Computed values

[r2SCAN+rVV10 with HSE06 band edges] Ga5As3Se3 [Pmm2], As on Se's site, site 2h at 0.5 0.35 0.28 (remark: further charges may be stable): unpaired-spin count for q = 0 = 1, unpaired-spin count for q = -1 = 0.00
[LDA] monoclinic MgHg2Zn3Se6 [#8] (remark: doubtful: the gap is so narrow that the bands may be inverted): conduction-band effective mass = 0.04 m_e
[r2SCAN+rVV10] Sr6As3P [P21/c]: C46 = -0.3 GPa
[r²SCAN] rhombohedral InGa3Al3As7 [#160]: formation enthalpy = -0.5 eV per atom
[r²SCAN] Ca2Ni3AlGe4 [P-4m2]: interband contribution to ε2 at 0.5 eV = 71, interband contribution to ε2 at 0.75 eV = 34, interband contribution to ε2 at 1 eV = 30, interband contribution to ε2 at 1.25 eV = 20, interband contribution to ε2 at 1.5 eV = 13, interband contribution to ε2 at 2 eV = 10
[G₀W₀@r2SCAN] monoclinic Bi2CdS4 [#12], using the r2SCAN-rVV10 relaxed structure: calculated band gap Eg = 2.0 eV
[HSE] monoclinic CsTiVBr6 [#5]: calculated Eg^dir = 2.30 eV
[r2SCAN+rVV10] tetragonal LiZn3Se4 [#121]: unscreened plasma frequency along a = 2.88 eV, Drude plasma frequency for E ∥ b = 2.88 eV, c-axis plasma frequency = 2.89 eV, ħω_p (largest principal component) = 2.89 eV
[HSE] Ba2In2O5 [Pmm2], (010) surface, ending in half a plane of InO over O, from the bulk band edges: valence band maximum below the vacuum level = 4.2 eV
[r2SCAN+rVV10 shifted to the HSE06 gap] monoclinic K4Sr2SnP4 [#9]: refractive index at 589 nm in a direction 24° from the a axis = 2.78, RI at 589 nm (21° from the c axis) = 2.80, refractive index n along [010] at λ = 589 nm = 2.83
[BEEF-vdW] Ta4AlC3 MAX phase: bulk modulus = 240 GPa; vs measured: bulk modulus 261 GPa (high-pressure X-ray diffraction)
[r2SCAN+U] triclinic Ag4NiTeO6 [#2]: conduction-band effective mass = 0.41 m_e